orthorhombic Ce4B2C3N in #38 by r2SCAN+rVV10 → formation energy -0.69 eV per atom
reidite (ZrSiO4) in I41/a by HSE06 hybrid DFT → formation energy -3.21 eV per atom; vs experimental value: ZrSiO4 (zircon, I41/amd): formation enthalpy = -2033.4 kJ/mol, or -3.5125 eV/atom
rhombohedral LiAlS2 (lithium aluminum sulfide) in #166 by r2SCAN meta-GGA → formation energy -1.40 eV per atom
tetragonal intermetallic TiWMoAl5 in #123 by DFT (PBEsol) → formation energy -0.18 eV per atom
Cs2NiPdF6 in Fm-3m by r2SCAN+U → formation energy -2.37 eV per atom
orthorhombic ScAlSi (scandium aluminum silicide) in #63 by r2SCAN meta-GGA → formation energy -0.61 eV per atom
tetragonal Na3SbS4 in P-421c by r2SCAN meta-GGA → formation energy -0.94 eV per atom
cubic KSb2 (potassium antimonide) in #227 by DFT (PBE) → formation energy -0.28 eV per atom
tetragonal SBr2 in #109 by r2SCAN+rVV10 → formation energy 0.09 eV per atom
orthorhombic ordered ZrI1.5Cl0.5 in #31 by r2SCAN+rVV10 → formation energy -1.25 eV per atom
tetragonal Cs2KH3 (cesium potassium hydride) in #123 by r2SCAN+rVV10 → formation energy -0.27 eV per atom
tetragonal CsBa2SnS4Cl in #140 by r2SCAN+rVV10 → formation energy -1.86 eV per atom
tetragonal Mn4GeSe2 in #139 by r2SCAN meta-GGA → formation energy -0.57 eV per atom
rhombohedral MnRuF6 (manganese ruthenium fluoride) in #148 by r2SCAN+U → formation energy -2.38 eV per atom
hexagonal NaLiCO3 in #174 by HSE06 hybrid DFT → formation energy -1.89 eV per atom
tetragonal Rb2PdO2 (rubidium palladium oxide) in #139 by r2SCAN meta-GGA → formation energy -1.00 eV per atom